Q: What does DFT-HSE06 give for orthorhombic ordered Cd0.25Hg0.75S0.25Te0.75 in Pmm2, orthorhombic (remark: doubtful: it includes the strain energy of another functional's geometry)?
A: The formation energy is -0.34 eV per atom.

Task: estimate the r2SCAN+rVV10 result for MgCd4Te5 in R3m.
Answer: formation energy -0.61 eV per atom

Task: estimate the r2SCAN+D3(BJ)-ATM result for Ga2Si2S3O3 in P1 (remark: doubtful: it includes the strain energy of another functional's geometry).
Answer: formation energy -1.42 eV per atom

Q: What does PET-OMAD-S (machine-learned potential) give for monoclinic ordered Sb2S2.5Te0.5 in C2/m, monoclinic?
A: The formation energy is -0.17 eV per atom.

Task: estimate the DFT-r2SCAN result for orthorhombic Hf2BC in Cmcm, orthorhombic.
Answer: formation energy -0.94 eV per atom

Task: estimate the DFT (LDA) result for rhombohedral ordered Cd0.5Hg0.5CN2 in R-3m, rhombohedral (2:2 superlattice) (remark: doubtful: it includes the strain energy of another functional's geometry).
Answer: formation energy 0.14 eV per atom

Q: What does DFT-r2SCAN give for cubic Ti3InB in Pm-3m, cubic?
A: The formation energy is -0.47 eV per atom.

Q: What does PBE0 give for Rb2AgVS4 in Fddd?
A: The formation energy is -1.09 eV per atom.

Q: What does DFT-r2SCAN give for tetragonal NaGaS2 in I-42d, tetragonal?
A: The formation energy is -1.14 eV per atom.

Q: What does DFT-r2SCAN give for RhSn11Ge3SbO32 in C2/m?
A: The formation energy is -1.75 eV per atom.

Task: estimate the r2SCAN+rVV10 result for Zn3HfS5 in P-6m2.
Answer: formation energy -0.97 eV per atom

Task: estimate the DFT-r2SCAN result for monoclinic Lu2WO6 in P2/c, monoclinic.
Answer: formation energy -3.28 eV per atom

Task: estimate the r2SCAN+U result for monoclinic AgVF5 in C2/c, monoclinic.
Answer: formation energy -2.51 eV per atom

Task: estimate the r2SCAN+rVV10 result for trigonal Cs3CaMg2Br9 in P-3m1, trigonal.
Answer: formation energy -2.01 eV per atom

When Tl2CS3 (phase not stated) is measured, the formation enthalpy is -87.9 kJ/mol (298 K).
Q: What does r2SCAN+rVV10 give for orthorhombic thallium(I) trithiocarbonate in Cmcm, orthorhombic?
A: The formation energy is -0.07 eV per atom.

Task: estimate the DFT-r2SCAN result for rhombohedral ordered In0.4Sc0.6N in R3m, rhombohedral.
Answer: formation energy -1.15 eV per atom

Q: What does DFT-r2SCAN give for CaMgBe4N4 in P-3m1?
A: The formation energy is -1.18 eV per atom.

Task: estimate the PET-OMat-S (machine-learned potential) result for tetragonal YMn2Si2 in I4/mmm, tetragonal.
Answer: formation energy -0.66 eV per atom

Q: What does DFT-r2SCAN give for trigonal LaGa3O3 in P-3, trigonal?
A: The formation energy is -1.88 eV per atom.

Q: What does DFT-r2SCAN give for monoclinic Sc2OSe2 in C2/m, monoclinic?
A: The formation energy is -2.56 eV per atom.

Q: What does r2SCAN+D4 give for Na3Li(SO4)2·6H2O in R3c?
A: The formation energy is -1.48 eV per atom.

Q: What does PET-OMat-S (machine-learned potential) give for tetragonal MgZnC in P4/mmm, tetragonal (2:2 superlattice)?
A: The formation energy is 0.45 eV per atom.

Task: estimate the r2SCAN+U+rVV10 result for K4MnBr6 in R-3c.
Answer: formation energy -1.79 eV per atom

Task: estimate the DFT-r2SCAN result for LaMg2 in P63/mmc.
Answer: formation energy -0.14 eV per atom